PET-OMat-S (machine-learned potential) gives Nb3Co8Zn (space group P3m1) a unit cell volume (Z = 1) of 149.7 Å³. rev-vdW-DF2 gives HfSe$_3$ (hafnium triselenide) (space group #11) a unit cell volume of 187.4 Å³ and a number of atoms in the cell of 8. DFT (LDA) predicts that Sn$_3$ZnO$_4$ (space group #38) has a unit cell volume of 266.9 Å³ and a number of formula units Z of 2. SOGGA predicts that Ca3Hf2ZrN6 (space group C2/m) has a unit cell volume of 306.1 Å³ and a number of formula units Z of 2. DFT-HSE06 gives ZrRuNiSi$_2$ (space group #119) a unit cell volume of 143.2 Å³, a number of atoms in the cell of 10 and a volume per atom of 14.32 Å³. DFT-r2SCAN predicts that Y$_3$C$_2$ (space group #164) has a unit cell volume of 106.4 Å³ and a number of atoms in the cell of 5. DFT-r2SCAN predicts that Sr$_2$MgTeO$_6$ (space group #12) has a unit cell volume of 247.8 Å³, a number of formula units Z of 2 and a volume per atom of 12.39 Å³. DFT-r2SCAN gives GeO$_2$ (germanium dioxide) (space group #15) a unit cell volume of 630.8 Å³, a number of atoms in the cell of 48 and a volume per atom of 13.14 Å³. DFT-r2SCAN predicts that MnFe$_2$Ni$_3$ (space group #12) has a unit cell volume of 139.8 Å³, a number of formula units Z of 2 and a volume per atom of 11.65 Å³. DFT-PBE predicts that LiAgIn$_2$Te$_4$ (space group #82) has a unit cell volume (Z = 2) of 549.9 Å³ and a volume per atom of 34.37 Å³. rev-vdW-DF2 gives P$_4$SeO$_7$ (space group #2) a unit cell volume of 375.6 Å³, a number of formula units Z of 2 and a volume per atom of 15.65 Å³. rev-vdW-DF2 predicts that ordered W$_{0.5}$Mo$_{0.5}$Te$_2$ (space group #51) has a unit cell volume of 318.5 Å³ and a number of atoms in the cell of 12. r2SCAN+U+rVV10 predicts that CrVTeBr3 (space group Pmc21) has a unit cell volume (12 atoms) of 310.8 Å³. DFT-PBEsol predicts that In5P2Sb3 (space group Imm2) has a unit cell volume of 612.4 Å³ and a number of formula units Z of 2. DFT-HSE06 predicts that W$_2$Ta$_3$ (space group #12) has a unit cell volume (Z = 2) of 170.2 Å³ and a volume per atom of 17.02 Å³. MACE-MPA-0 (machine-learned potential) gives famatinite-type Cu$_3$SbSe$_4$ a unit cell volume of 377.7 Å³ and a number of formula units Z of 2.